Calculated properties

crystal & symmetry & system & theory & remark & result \\
\hline
Al$_{3}$GeSc$_{4}$ & Pmm2 & - & DFT-r2SCAN & - & N_3d(E$_{F}$) of Sc in states/(eV·Sc atom) 1.11; N_3p(E$_{F}$) of Al in states/(eV·Al atom) 0.37; N_4s(E$_{F}$) of Ge in states/(eV·Ge atom) 0.008; N_4p(E$_{F}$) of Ge in states/(eV·Ge atom) 0.14 \\
Ca$_{3}$ScSe$_{4}$ & Cmmm & - & DFT-r2SCAN & - & N_3d(E$_{F}$) of Ca in states/(eV·Ca atom) 0.23; N_3d(E$_{F}$) of Sc in states/(eV·Sc atom) 1.52; N_4p(E$_{F}$) of Se in states/(eV·Se atom) 0.034 \\
Al$_{5}$As$_{3}$InP$_{3}$ & P3m1 & under uniaxial strain of -2.25% in the [11-20] direction & DFT-PBEsol & - & calculated E$_{gap}$ 0.3 eV \\
O$_{4}$SiZn$_{2}$ & P4$_{1}$22 & (103)-oriented surface & DFT-r2SCAN & may be polar & surface energy 1.3 J/m^2 \\